{"compound": "monoclinic Pd3Zn2Zr2", "space_group": "C2/m, #12", "method": "r2SCAN meta-GGA", "volume [Å³/atom]": 17.0}
{"compound": "tetragonal F6NaPdTl", "space_group": "P42nm, #102", "method": "r2SCAN meta-GGA", "volume [Å³/atom]": 14.7}
{"compound": "tetragonal F4GeIn2", "space_group": "I4/mmm, #139", "method": "r2SCAN+rVV10", "volume [Å³/atom]": 16.5}
{"compound": "monoclinic Au3Mg4Pt2", "space_group": "C2/m, #12", "method": "r2SCAN meta-GGA", "volume [Å³/atom]": 16.6}